{"formula": "β-trisilicon tetranitride", "case": "Hf on the Si site complexed with a N vacancy defect (Hf_Si–Vac_N)", "xc": "HSE06", "charge-state transition level (2-/-) referenced to the VBM [eV]": 4.82, "charge-state transition level (2-/-) under the CBM [eV]": 0.96, "charge-state transition level (3-/2-) referenced to the VBM [eV]": 5.49, "charge-state transition level (3-/2-) under the CBM [eV]": 0.28}
{"formula": "trigonal Sr₃P₆O₆N₈", "sg": "P-3, #147", "case": "O vacancy defect (Vac_O)", "xc": "HSE06", "charge-state transition level (+/2+) referenced to the VBM [eV]": 0.68, "charge-state transition level (+/2+) under the CBM [eV]": 5.33, "charge-state transition level (0/+) referenced to the VBM [eV]": 1.11, "donor ionization energy (0/+) [eV]": 4.90}
{"formula": "monoclinic InGaZnO₄ (indium gallium zinc oxide)", "sg": "P2/m, #10", "case": "Mg on the Zn site complexed with an In vacancy defect (Mg_Zn–Vac_In), alloy in an ordered configuration", "xc": "PBE0", "remark": "the host may rearrange around Mg_Zn–v_In(0); Mg_Zn–v_In(-2) can rearrange into a lower defect; Mg_Zn–v_In can rearrange into a lower defect", "charge-state transition level (2-/0) referenced to the VBM [eV]": 1.62}
{"formula": "h-BN", "sg": "P63/mmc", "case": "B on N's site next to a vacancy of N", "xc": "r²SCAN", "remark": "B_N–v_N(-1) has rearranged away from the named sites", "acceptor ionization energy (-/0) [eV]": 2.98}
{"formula": "rhombohedral K₄BeP₂", "sg": "R-3m, #166", "case": "Be vacancy defect (Vac_Be)", "xc": "r2SCAN+rVV10 with HSE06 band edges", "charge-state transition level (+/2+) referenced to the VBM [eV]": 0.10, "charge-state transition level (+/2+) under the CBM [eV]": 1.79, "charge-state transition level (0/+) referenced to the VBM [eV]": 1.00, "donor ionization energy (0/+) [eV]": 0.89}
{"formula": "β-gallia", "sg": "C2/m, #12", "case": "C on the O site complexed with Zr on the Ga site (C_O–Zr_Ga)", "xc": "HSE06", "charge-state transition level (-/+) referenced to the VBM [eV]": 3.25, "charge-state transition level (-/+) under the CBM [eV]": 0.93}
{"formula": "AgGa2AsSe2", "sg": "I-4m2", "case": "interstitial H", "xc": "HSE06", "charge-state transition level (0/+) referenced to the VBM [eV]": 0.90, "donor ionization energy (0/+) [eV]": 0.01}
{"formula": "tetragonal stannous oxide", "case": "N on the O site (N_O)", "xc": "HSE06", "acceptor ionization energy (-/0) [eV]": 0.11}
{"formula": "tetragonal Ba₂TeSe₂", "sg": "I4/mmm, #139", "case": "Sb on the Se site (Sb_Se)", "xc": "r2SCAN+rVV10 with HSE06 band edges", "remark": "further charges may be stable", "charge-state transition level (+/3+) referenced to the VBM [eV]": 0.24, "charge-state transition level (+/3+) under the CBM [eV]": 1.73, "charge-state transition level (0/+) referenced to the VBM [eV]": 0.56, "donor ionization energy (0/+) [eV]": 1.41, "acceptor ionization energy (-/0) [eV]": 0.93, "charge-state transition level (-/0) under the CBM [eV]": 1.04}
{"formula": "cubic ordered Cd₀.₇₅Zn₀.₂₅Se", "sg": "P-43m, #215", "case": "interstitial Se (Seᵢ)", "xc": "r2SCAN+rVV10 with HSE06 band edges", "charge-state transition level (0/+) referenced to the VBM [eV]": 0.36, "donor ionization energy (0/+) [eV]": 1.34}
{"formula": "monoclinic CaMg₃GeN₄", "sg": "Cm, #8", "case": "Al on the Ge site (Al_Ge)", "xc": "HSE06", "acceptor ionization energy (-/0) [eV]": 0.09, "charge-state transition level (-/0) under the CBM [eV]": 2.24}
{"formula": "cubic ordered Ga₀.₈₇₅Al₀.₁₂₅P", "sg": "F-43m, #216", "case": "interstitial P (Pᵢ)", "xc": "r2SCAN with HSE06 band edges", "charge-state transition level (0/+) referenced to the VBM [eV]": 0.95, "donor ionization energy (0/+) [eV]": 1.32, "acceptor ionization energy (-/0) [eV]": 1.29, "charge-state transition level (-/0) under the CBM [eV]": 0.98}
{"formula": "monoclinic BiGaIr₂S₆", "sg": "P2₁/m, #11", "case": "Bi vacancy defect (Vac_Bi)", "xc": "r2SCAN with HSE06 band edges", "remark": "further charges may be stable", "charge-state transition level (-/+) referenced to the VBM [eV]": 0.17, "charge-state transition level (-/+) under the CBM [eV]": 1.48, "charge-state transition level (3-/-) referenced to the VBM [eV]": 0.64, "charge-state transition level (3-/-) under the CBM [eV]": 1.00}
{"formula": "ordered Hf₀.₅Zr₀.₅O₂", "sg": "Pc, #7", "case": "Al on the Hf site complexed with an O vacancy defect (Al_Hf–Vac_O), alloy in an ordered configuration", "xc": "HSE06", "charge-state transition level (3-/-) referenced to the VBM [eV]": 5.48, "charge-state transition level (3-/-) under the CBM [eV]": 0.10}
{"formula": "orthorhombic SrMgSi", "sg": "Pnma, #62", "case": "Mg vacancy defect (Vac_Mg)", "xc": "r2SCAN with HSE06 band edges", "acceptor ionization energy (-/0) [eV]": 0.01, "charge-state transition level (-/0) under the CBM [eV]": 0.35, "charge-state transition level (2-/-) referenced to the VBM [eV]": 0.03, "charge-state transition level (2-/-) under the CBM [eV]": 0.32}
{"formula": "Ag3BO3", "sg": "R-3c", "case": "F on O's site", "xc": "HSE06", "charge-state transition level (-/+) referenced to the VBM [eV]": 1.98, "charge-state transition level (-/+) under the CBM [eV]": 0.23}
{"formula": "orthorhombic Li₂GeO₃ (lithium metagermanate)", "sg": "Cmc2₁, #36", "case": "O vacancy defect (Vac_O), 8b position, fractional coordinates 0.15, 0.18, 0.4", "xc": "DD-RSH-CAM", "remark": "further charges may be stable", "charge-state transition level (0/2+) referenced to the VBM [eV]": 4.06, "charge-state transition level (0/2+) under the CBM [eV]": 4.03}
{"formula": "monoclinic IrV₃O₉", "sg": "C2/c, #15", "case": "F on the O site (F_O), Wyckoff site 8f, x = 0.1, y = 0.39, z = 0.91", "xc": "HSE06", "remark": "further charges may be stable", "charge-state transition level (0/+) referenced to the VBM [eV]": 0.50}
{"formula": "monoclinic Bi₂Te₂O₅(TeO₃)₂", "sg": "P2₁/c, #14", "case": "C on the O site (C_O), crystallographic site 4e, x/a = 0.24, y/b = 0.17, z/c = 0.39", "xc": "r2SCAN with HSE06 band edges", "charge-state transition level (3+/4+) referenced to the VBM [eV]": 1.76, "charge-state transition level (3+/4+) under the CBM [eV]": 2.30, "charge-state transition level (2+/3+) referenced to the VBM [eV]": 1.97, "charge-state transition level (2+/3+) under the CBM [eV]": 2.10, "charge-state transition level (2-/-) referenced to the VBM [eV]": 2.19, "charge-state transition level (2-/-) under the CBM [eV]": 1.88}
{"formula": "tetragonal YAgTe₂", "sg": "P-42₁m, #113", "case": "interstitial Te (Teᵢ)", "xc": "r2SCAN+rVV10 with HSE06 band edges", "acceptor ionization energy (-/0) [eV]": 1.12, "charge-state transition level (-/0) under the CBM [eV]": 0.32, "charge-state transition level (2-/-) referenced to the VBM [eV]": 1.42, "charge-state transition level (2-/-) under the CBM [eV]": 0.02}
{"formula": "w-aluminium nitride", "case": "Sc on the Al site (Sc_Al)", "xc": "r²SCAN", "remark": "at or just beyond a band edge in HSE06", "acceptor ionization energy (-/0) [eV]": 5.12}
{"formula": "trigonal BiSiTe₃", "sg": "P-31m, #162", "case": "Br on the Te site (Br_Te)", "xc": "HSE06", "charge-state transition level (-/+) referenced to the VBM [eV]": 0.86, "charge-state transition level (-/+) under the CBM [eV]": 0.32}
{"formula": "Ca2ZnN2", "sg": "I4/mmm", "case": "Ca vacancy", "xc": "r2SCAN with HSE06 band edges", "remark": "further charges may be stable", "charge-state transition level (2-/2+) referenced to the VBM [eV]": 0.54, "charge-state transition level (2-/2+) under the CBM [eV]": 1.11}
{"formula": "triclinic SrGeO₃ (strontium metagermanate)", "sg": "P-1, #2", "case": "interstitial H atom (Hᵢ)", "xc": "r2SCAN with HSE06 band edges", "remark": "further charges may be stable", "charge-state transition level (-/+) referenced to the VBM [eV]": 3.98, "charge-state transition level (-/+) under the CBM [eV]": 1.27}